[r²SCAN] Nd3Ba3NaSi6O20 in #40: E_form = -3.30 eV per atom